bcc Mo(100) with a tetragonal HfO2(001) (distorted by relaxation) overlayer | r2SCAN+rVV10 (remark: this method missed its lab check) | out-of-plane electronic dielectric constant of the film 4.53